First-principles data

- titanium tungsten oxide (TiWO<sub>5</sub>) (Pmn2<sub>1</sub>): PET-OMAD-S (machine-learned potential) volume of the conventional unit cell (14 atoms) 183.0 Å³
- cesium bismuth indium chloride (Cs<sub>2</sub>BiInCl<sub>6</sub>) (Fm-3m): r²SCAN+rVV10 conventional cell volume 1402 Å³, number of atoms in the cell 40
- pyrite-type RuTe<sub>2</sub>: PET-OMat-S (machine-learned potential) unit-cell volume 268.8 Å³, number of formula units Z 4
- Ge<sub>2</sub>Si<sub>7</sub>C (Imm2): vdW-DF2 unit cell volume (20 atoms) 397.4 Å³
- intermetallic Nb<sub>3</sub>Mo<sub>3</sub>Re<sub>2</sub> (R32): DFT-r2SCAN unit-cell volume (hexagonal axes, Z = 3) 393.6 Å³
- nickel copper selenide (Ni<sub>2</sub>CuSe<sub>6</sub>) (C2/m): r²SCAN+rVV10 conventional cell volume 329.1 Å³, number of formula units Z 2
- HfZr3Nb4N4 (I4mm): MACE-MPA-0 (machine-learned potential) unit cell volume (24 atoms) 342.5 Å³
- aluminum indium gallium arsenide (AlIn<sub>2</sub>Ga<sub>3</sub>As<sub>6</sub>) (P31m): DFT (LDA) volume of the conventional unit cell (12 atoms) 290.7 Å³
- barium tin manganese oxide (Ba<sub>2</sub>SnMnO<sub>6</sub>) (Fm-3m): DFT-PBEsol (remark: not the ground state) cell volume 509.5 Å³, number of formula units Z 4, volume per atom 12.74 Å³
- lutetium scandium indium nitride (LuScInN<sub>3</sub>) (I4mm): DFT-PBEsol volume of the conventional unit cell 148.3 Å³, number of formula units Z 2
- ordered Ga<sub>0.25</sub>Al<sub>0.75</sub>Sb (Amm2): DFT-PBE volume of the conventional unit cell 484.4 Å³, number of atoms in the cell 16
- Ge<sub>2</sub>BiSb<sub>3</sub>Se<sub>8</sub> (C222): DFT-PBE unit cell volume 757.3 Å³, number of formula units Z 2
- anti-B-sesquioxide-type Mg<sub>3</sub>N<sub>2</sub> (C2/m): DFT-r2SCAN unit cell volume (Z = 6) 345.0 Å³
- Al<sub>2</sub>GeS (I-42d): HSE06+D3 cell volume 339.2 Å³, number of atoms in the cell 16, volume per atom 21.20 Å³
- ZrSnO4 (I41md): DFT-PBEsol volume of the conventional unit cell 300.6 Å³, number of atoms in the cell 24
- Eu<sub>2</sub>H<sub>3</sub>Cl (P-3m1): SevenNet-l3i5 (machine-learned potential) unit-cell volume 96.11 Å³, number of formula units Z 1
- intermetallic Ca<sub>5</sub>Ni<sub>6</sub>Rh<sub>6</sub>Ga<sub>7</sub> (R-3m): DFT-r2SCAN unit cell volume (hexagonal axes, Z = 3) 1168 Å³
- Ba3In2As2P2 (Cm): DFT-r2SCAN unit cell volume 558.5 Å³, number of formula units Z 2
- strontium zirconium tin oxide (Sr<sub>2</sub>ZrSnO<sub>6</sub>) (P4/mmm): MACE-MPA-0 (machine-learned potential) unit cell volume 143.1 Å³, number of atoms in the cell 10
- ordered PbS<sub>0.2</sub>Se<sub>0.6</sub>Te<sub>0.2</sub> (I4mm): DFT-PBEsol volume of the conventional unit cell 580.3 Å³, number of atoms in the cell 20, volume per atom 29.02 Å³
- sodium indium phosphide (Na<sub>3</sub>InP<sub>2</sub>) (Ibam): r²SCAN+D3(BJ)-ATM unit-cell volume 568.7 Å³, number of formula units Z 4
- Zn<sub>4</sub>SSe<sub>2</sub>Te (R3m): DFT-r2SCAN conventional cell volume (hexagonal axes) 559.5 Å³, number of formula units Z 3
- iron cobalt indium nitride (FeCo<sub>2</sub>InN) (P4/mmm): OFR2 (remark: doubtful) cell volume (5 atoms) 56.02 Å³
- strontium iridium zinc antimonide (Sr<sub>2</sub>Ir<sub>3</sub>ZnSb<sub>4</sub>) (P-4m2): DFT-r2SCAN unit cell volume (10 atoms) 226.7 Å³, volume per atom 22.67 Å³